Calculated properties

The (100) surface of CuGaSnS4 [I-4] (ending in half a plane of S over half a plane of S and CuGaSn) was studied in r2SCAN, where its Δz of surface S (positive away from the slab center) equals -0.08 Å.
Within r²SCAN+U, CuCr3(PO4)4 [No. 6] is found to have a root-mean-square displacement of phosphorus atoms along a at 298 K of 0.064 Å, an rms displacement of P along the b axis at 298 K of 0.062 Å, a √⟨u_c²⟩ of P at 298 K of 0.057 Å, a root-mean-square displacement of oxygen atoms along a at 298 K of 0.077 Å, an rms displacement of O along the b axis at 298 K of 0.081 Å and a √⟨u_c²⟩ of O at 298 K of 0.076 Å.
Cs3LiNp3Se8 [R-3m] was studied in r²SCAN+rVV10, where its EFG Vzz (Cs) equals -12.2 ×10²¹ V/m², its asymmetry parameter of the electric field gradient at Cs equals 0.62, its Cs quadrupolar coupling constant CQ (absolute value) equals 1.01 MHz, its highest Cs NQR frequency equals 0.209 MHz, its EFG Vzz (Li) equals 0.024 ×10²¹ V/m² and its asymmetry parameter of the electric field gradient at Li equals 0.08.
Within r2SCAN, RhIn on F-terminated diamond(001) is found to have a γ_int of -2.94 J/m^2.
Ti8Ni3Ag [No. 123] was studied in PBEsol, where its ΔHf equals -0.26 eV/atom.
Within r2SCAN, Co2Ni2Pt [No. 12] is found to have a ρ × λ (worst axis) of 7.76 ×10⁻¹⁶ Ω m² and a charge-current spin polarization Pj of 43 %.
cobalt hydroxide (Co(OH)2) [No. 12] was studied in GW (G0W0 from r²SCAN), where its calculated electronic band gap equals 3.89 eV.
Y7Al [Fm-3m] was studied in r2SCAN, where its bare plasma frequency ωpl equals 2.23 eV, its rms band velocity at the Fermi level equals 3.12 ×10⁵ m/s and its ρλ equals 32.1 ×10⁻¹⁶ Ω m².
Within r²SCAN+D3(BJ)-ATM, RbKSc2As2O(100) surface [No. 107] (slab thickness = 10.8 Å) (remark: doubtful: it includes the strain energy of another functional's geometry) is found to have an E_surf of 1.06 J/m^2.
Within r²SCAN+rVV10, NbP (001) covered by FeCo (110) is found to have a shortest film–substrate distance of 2.39 Å.
As measured, CsBF4 (Pnma) has a density of 3.305 g/cm³ (barite type). Within r2SCAN, cesium tetrafluoroborate (CsBF4) [No. 62] is found to have a distance to the convex hull of 0.0 meV atom⁻¹, an E_coh of 4.99 eV/atom and a mass density of 3.44 g/cm3.
Within r2SCAN, SrAu11Sn [C2/m] is found to have a Sr-4d N(EF) per eV per Sr atom of 0.28, an Au-5d N(EF) per eV per Au atom of 0.073, a Sn-5s N(EF) per eV per Sn atom of 0.084 and a Sn-5p N(EF) per eV per Sn atom of 0.44.
Within r²SCAN+rVV10, rhombohedral MoS2 (0001) covered by CuS2 (110) (remark: this method failed a lab check: work of separation) is found to have an ideal work of separation (W_sep) of 0.28 J/m^2.
Within r2SCAN, Ti4InC2(023) surface [No. 63] is found to have an E_surf of 1.90 J/m^2.
Sc2AgGa9 [No. 123] was studied in r2SCAN, where its nearest-neighbour Ga–Ga distance equals 2.83 Å, its NN Ag–Ga separation equals 2.86 Å and its NN Sc–Ga separation equals 2.89 Å.
Sr5V2N6 [No. 15] was studied in r2SCAN, where its average Bader volume of Sr equals 18.8 Å3, its average Bader volume of V equals 8.8 Å3 and its average Bader volume of N equals 19.0 Å3.